| Formula | Symmetry | System | Functional | Total magnetic moment per atom [Bohr magnetons per atom] |
|---|---|---|---|---|
| K₃NaAu₂P₂ | P2₁/m, #11 | - | r²SCAN+rVV10 | 0.00 |
| Cr₂Se₂Te | R3m, #160 | free-standing 2D crystal, 3 layers thick | LDA | 1.20 |
| HgSiO₂ | Fd3̄m, #227 | - | r2SCAN | 0.00 |
| Mn₃Ni₅As₄ | Pm, #6 | - | r2SCAN | 0.00 |
| CaMgCu4 | F-43m | - | r2SCAN | 0.00 |
| CsBiTe₂ | R3̄m, #166 | - | r²SCAN+rVV10 | 0.00 |
| ScMoO2(OH)2 | Fdd2 | - | r²SCAN+U | 0.00 |
| NaBiS₂ | C2, #5 | - | HSE06+D3 | 0.00 |